Formula, Symmetry, System, Functional, Nitrogen adsorption energy in the random phase approximation [eV]
MoNi3, Pmmn, "(001) surface, sites: 1", "RPA, on RPBE's structures", -0.66